r2SCAN with spin–orbit coupling gives AlNaSSe (Cc, No. 9) a spin splitting ΔEVB of 42 meV, a spin-splitting parameter α of the valence band of 0.26 eV Å and a CB spin splitting of 0.00 meV.
r2SCAN with spin–orbit coupling gives Fr2NbO4Tl (I-4, No. 82) a spin splitting ΔEVB of 36 meV and a CB spin splitting of 5 meV.